DFT results

At the r2SCAN+rVV10 level, NdSBr (P2₁/c) shows a maximum acousto-optical figure of merit n⁶p²/(ρv³) for longitudinal sound waves of 37.95 10⁻¹⁵ s³/kg, a highest value of the Brillouin figure n⁷p²/(ρv) of 832.2 10⁻⁹ m² s/kg, a dn_avg/dP of 19.67 10⁻³ per GPa and a maximum stress-optic constant C of 23.3 per TPa.